Simulation summary

r2SCAN gives NbNi4Cu (#216) a unit cell volume of 283.0 Å³ and a number of formula units Z of 4.
PBEsol predicts that Li6NbAsO8 (#3) has a unit cell volume of 142.0 Å³, a number of formula units Z of 1 and a volume per atom of 8.876 Å³.